Simulation summary

monoclinic Ga<sub>2</sub>MnCo<sub>2</sub>O<sub>8</sub> (C2/m, No. 12) / r2SCAN+U / E<sub>f</sub>: -1.69 eV/atom